Computed values

Q: What does PBEsol+DMFT give for IrRuSc₂ in No. 65?
A: The γel is 4.356 mJ/(mol K²).

Q: What does PBEsol+DMFT give for MnAsSe in P21/c?
A: The γel is 11.169 mJ/(mol K²).

Q: What does PBEsol+DMFT give for Ni3AgSn3 in Cm?
A: The γel is 9.625 mJ/(mol K²).

Task: estimate the PBEsol+DMFT result for ordered Ta₀.₅Nb₀.₅As₀.₅P₀.₅ in No. 44.
Answer: γel 0.492 mJ/(mol K²)

Q: What does PBEsol+DMFT give for YZrPtPd in F-43m?
A: The γel is 6.944 mJ/(mol K²).

Task: estimate the PBEsol+DMFT result for NiCo₃SiGe in No. 31.
Answer: γel 28.482 mJ/(mol K²)

Task: estimate the PBEsol+DMFT result for Co₁₂WTa₂ in No. 87.
Answer: γel 114.51 mJ/(mol K²)

Task: estimate the PBEsol+DMFT result for Pd₅V in No. 65.
Answer: γel 32.730 mJ/(mol K²)